DFT results

## CrB-type NiB
revTPSS results
cell volume V: 62.56 Å³
number of atoms in the cell: 8

## Ir10NiPt [I4/mmm]
PBEsol results
cell volume V: 333.1 Å³
number of formula units Z: 2